Calculations on Y2Se3 (space group C2/c) with r²SCAN+rVV10 yield an energy above hull of 24 meV/atom, a cohesive energy of 5.53 eV/atom and a density of 4.84 g/cm³. When Y2Se3 (Fddd) is measured, the density is 5.13 g/cm³.
With rSCAN, we obtain for tetragonal MoPtAl2 (space group P4/mmm) ((001)-plane biaxial strain: -2%) a volume of 14.5 Å³ per atom.